DFT results

We ran DFT-r2SCAN on Ta2Nb5Ni6 [R-3m] and found that its states at Fermi level with spin-orbit coupling is 1.02 per eV per atom and its cohesive energy with spin-orbit coupling is 5.93 eV/atom.
When TaNi5Zn4 [P4/mmm] is calculated with DFT-r2SCAN, the states at Fermi level with spin-orbit coupling is 0.43 per eV per atom and the cohesive energy with spin-orbit coupling is 3.86 eV/atom.
We ran r²SCAN+U on Ni2MnIrO8 [Cmmm, orthorhombic] and found that its states at Fermi level with spin-orbit coupling is 0.29 per eV per atom.
When Ti3NiIr2ZnAl2 [Amm2, orthorhombic] is calculated with DFT-r2SCAN, the states at Fermi level with spin-orbit coupling is 0.42 per eV per atom and the cohesive energy with spin-orbit coupling is 5.20 eV/atom.
When MgZrSn [Pnma, orthorhombic] is calculated with DFT-r2SCAN, the states at Fermi level with spin-orbit coupling is 0.38 per eV per atom.
When NiPt6Cu5 [P2/m, monoclinic] is calculated with DFT-r2SCAN, the states at Fermi level with spin-orbit coupling is 0.69 per eV per atom and the cohesive energy with spin-orbit coupling is 4.71 eV/atom.
When K2U2HfTe6 [C2/m, monoclinic] is calculated with r²SCAN+rVV10, the states at Fermi level with spin-orbit coupling is 0.13 per eV per atom.
We ran DFT-r2SCAN on Mn2Pd3Au4 [C2/m] and found that its states at Fermi level with spin-orbit coupling is 0.31 per eV per atom.